DFT results

When the Ti-Ru-Fe-Al compound TiRuFeAl (I-4m2, tetragonal) is calculated with r2SCAN, the density of states within about 0.4 eV of the Fermi energy is 0.788 states/eV per atom, the spin polarization around the Fermi energy is -73.73 % and the maximum site-projected spin moment is 1.498 μB.
When the Co-Mn compound CoMn (Pm-3m, cubic) is calculated with mBEEF, the density of states within about 0.4 eV of the Fermi energy is 0.757 states/eV per atom, the spin polarization around the Fermi energy is 63.32 % and the maximum site-projected spin moment is 3.154 μB.